{"formula": "orthorhombic Cs2AgBi", "sg": "Cmme", "xc": "HSEsol", "total magnetic moment [μB/formula unit]": 0.00}